First-principles data

With r2SCAN, we obtain for distrontium nitride [R-3m] a formation energy of -0.68 eV per atom. Calculations on CrCoP2 [P21/m] with r2SCAN (remark: metallic, and in good metals electrons carry most of the heat) yield a Pugh's ductility index (B/G) of 1.43, a longitudinal sound velocity of 6.61 km/s, a shear wave velocity of 3.98 km/s, an average sound velocity of 4.40 km/s, a Debye temperature (Θ_D) of 558 K and a minimum lattice thermal conductivity of 1.5 W m⁻¹ K⁻¹.